DFT results

r2SCAN+rVV10 run on α-quartz BeF2 (P3121), (10-11) surface finished: surface energy = 0.9 J/m^2
r2SCAN+rVV10 run on WMoSe3S (P3m1), 600 K finished: frequency at which the normalised accumulated lattice thermal conductivity reaches 50% = 81 cm^-1, frequency at which the normalised accumulated lattice thermal conductivity reaches 90% = 129 cm^-1
HSE06+SOC run on Sc2VO4(AsO4) (I-4m2), conduction-band electrons finished: maximum PF/τ at 300 K = 5.2 ×10¹⁰ W/(m K² s), maximum PF/τ at 600 K = 12 ×10¹⁰ W/(m K² s), maximum PF/τ at 900 K = 18 ×10¹⁰ W/(m K² s)
r2SCAN meta-GGA run on LaPd4Ga2 (P42/mnm) finished: L* value = 81, color coordinate a* = 0.00, b* value = 3, chroma (C*_ab) = 3
r2SCAN+rVV10 run on CsSmCdSe3 (Cmcm) finished: 44 component of the elastic stiffness tensor in Voigt notation = 9.3 GPa, 55 component of the elastic stiffness tensor in Voigt notation = 23.1 GPa, 66 component of the elastic stiffness tensor in Voigt notation = 16.3 GPa
r2SCAN+rVV10 run on Rb3CuCl5 (Ibam) finished: modulus of rigidity = 9.4 GPa, modulus of elasticity = 23.7 GPa, ν = 0.26, crystallographic density D_x = 3.12 g cm⁻³, bulk modulus = 16.5 GPa, universal anisotropy factor A_U = 0.46
r2SCAN meta-GGA run on CaAuInGa (Cmc21) finished: maximum ρλ over the transport axes = 30.4 ×10⁻¹⁶ Ω m²
r2SCAN+U run on Mg6ZnVO8 (P4/mmm) finished: Mg RMS displacement per axis at 0 K = 0.048 Å, Zn RMS displacement per axis at 0 K = 0.040 Å, V RMS displacement per axis at 0 K = 0.036 Å, O RMS displacement per axis at 0 K = 0.052 Å
r2SCAN meta-GGA run on Sr3Ag3Al2 (Pnma) finished: V/N = 27 Å^3/atom
r2SCAN+rVV10 run on CsAgTe (P63/mmc) finished: net magnetic moment μ = 0.0 μB per atom
HSE06+SOC run on GeRuSe (Pmn21) finished: undoped conductivity σ along lattice vector a divided by scattering time τ at 600 K = 0.00020 ×10¹⁸ per Ω m s, undoped conductivity σ along lattice vector a divided by scattering time τ at 900 K = 0.017 ×10¹⁸ per Ω m s, σ_bb/τ at zero doping and T = 600 K = 0.00023 ×10¹⁸ per Ω m s, σ_bb/τ at zero doping and T = 900 K = 0.018 ×10¹⁸ per Ω m s, conductivity-to-relaxation-time ratio (undoped, c direction, 600 K) = 0.00017 ×10¹⁸ per Ω m s, conductivity-to-relaxation-time ratio (undoped, c direction, 900 K) = 0.013 ×10¹⁸ per Ω m s
r2SCAN meta-GGA run on LaPtAl3 (I4mm) finished: B_0 = 98 GPa
r2SCAN+rVV10 shifted to the HSE06 gap run on RbSrInCl6 (P-31c) finished: refractive index perpendicular to the c axis at 589 nm = 1.66, c-axis refractive index at 589 nm = 1.65
AM05 run on AlSb (F-43m) finished: enthalpy of formation = -0.1 eV/atom [lab value: formation enthalpy -12.44 kcal/mol (sphalerite, 298 K, extrapolated from 800 K with constant ΔCp, solid-electrolyte emf)]
r2SCAN+rVV10 run on KLaNb2O7 (Amm2) finished: V/N = 15 Å^3/atom
r2SCAN shifted to the HSE06 gap run on CaAgP (P21/m) finished: calculated E_onset − E_g = 0.43 eV, E_onset (direct absorption, α = 10/μm) = 1.87 eV, direct optical absorption coefficient α at λ = 589 nm = 11 per μm, ideal solar cell efficiency η (thickness L = 0.5 μm, direct absorption) = 14.9 %